formula & space group & theory & magnetic anisotropy energy [meV per magnetic atom] & spin magnetisation [T] \\
\hline
SrCo$_{2}$P$_{2}$N & I4/mmm & r2SCAN + SOC & -0.017 & 0.09 \\